{"formula": "hexagonal NiTe", "xc": "r2SCAN", "magnetic moment [μB per formula unit]": 0.00}
{"formula": "hexagonal lead niobium sulfide (PbNb₂S₃)", "sg": "P6̄m2, No. 187", "xc": "PBE", "total spin moment per formula unit [μB]": 0.00}
{"formula": "trigonal Nb-Co-Al compound Nb₂Co₄Al₃", "sg": "P3̄m1, No. 164", "xc": "HSEsol", "remark": "another spin order may be lower", "total magnetic moment per formula unit [μB]": 6.79}
{"formula": "In2SeS2", "sg": "I41md", "xc": "r2SCAN+rVV10", "total spin moment per formula unit [μB]": 0.00}
{"formula": "RbScTeSe", "sg": "R3m", "xc": "r2SCAN+rVV10", "magnetic moment [μB per formula unit]": 0.00}
{"formula": "monoclinic strontium iron gold sulfide (Sr₂FeAuS₄)", "sg": "Pm, No. 6", "xc": "r2SCAN", "magnetic moment per formula unit [μB]": 0.00}
{"formula": "RhCu", "sg": "P-6m2", "xc": "SCAN", "remark": "doubtful", "total spin moment [μB per formula unit]": 0.48}
{"formula": "tetragonal manganese iron oxide (MnFeO₃)", "sg": "I4/m, No. 87", "xc": "r2SCAN", "net moment [μB per formula unit]": 1.0}
{"formula": "orthorhombic Ni-Cu-Sn compound NiCu₂Sn₃", "sg": "Cmmm, No. 65", "xc": "r2SCAN", "net magnetic moment [μB/formula unit]": 0.00}
{"formula": "monoclinic potassium cobalt titanium selenide (KCoTiSe₃)", "sg": "P2₁/m, No. 11", "xc": "r2SCAN", "net magnetic moment per formula unit [μB]": 0.00}
{"formula": "monoclinic hafnium zirconium nitride (HfZr₅N₆)", "sg": "C2/m, No. 12", "xc": "r2SCAN", "net magnetic moment [μB per formula unit]": 0.00}
{"formula": "Rb8Ru3O8", "sg": "C2/m", "xc": "r2SCAN+rVV10", "magnetic moment per formula unit [μB]": 2.00}
{"formula": "Fe3Ga", "sg": "Immm", "xc": "PBEsol", "net magnetic moment per formula unit [μB]": 6.62}
{"formula": "orthorhombic F₆KP", "sg": "Cmc2₁, No. 36", "xc": "r2SCAN", "total spin moment [μB per formula unit]": 0.00}
{"formula": "rhombohedral chromium telluride (Cr₂Te₃)", "sg": "R3̄, No. 148", "xc": "PBE+D2", "magnetic moment [μB per formula unit]": 6.06}
{"formula": "monoclinic Ga₂MnO₂S₂", "sg": "C2, No. 5", "xc": "PBEsol", "remark": "not the ground state", "net magnetic moment [μB/formula unit]": 5.00}
{"formula": "orthorhombic yttrium telluride (Y₂Te₅)", "sg": "Cmcm, No. 63", "xc": "r2SCAN", "total magnetic moment [μB/formula unit]": 0.00}
{"formula": "monoclinic LaMnO₆SrTa", "sg": "P2₁, No. 4", "xc": "r2SCAN", "total spin moment per formula unit [μB]": 0.00}
{"formula": "orthorhombic potassium magnesium chromium fluoride (K₂MgCrF₇)", "sg": "Imma, No. 74", "xc": "PBE+U", "remark": "another spin order may be lower", "net magnetic moment [μB/formula unit]": 3.00}
{"formula": "cubic GeIn₃O₆", "sg": "Ia3̄, No. 206", "xc": "r2SCAN+rVV10", "total spin moment [μB/formula unit]": 0.00}
{"formula": "orthorhombic Ni₃Sb", "xc": "PBE", "magnetic moment [μB per formula unit]": 0.00}
{"formula": "Tb2Cu3Cr3Te6", "sg": "P-3m1", "xc": "r2SCAN", "remark": "4f moments left out; the magnetic order is undecided", "magnetic moment per formula unit [μB]": 4.21}
{"formula": "rhombohedral potassium titanium nitride (KTi₄N₅)", "sg": "R3̄m, No. 166", "xc": "r2SCAN", "net moment [μB/formula unit]": 0.00}
{"formula": "YMn4C3", "sg": "Pm", "xc": "r2SCAN", "remark": "the magnetic order is undecided", "magnetic moment [μB per formula unit]": 1.0}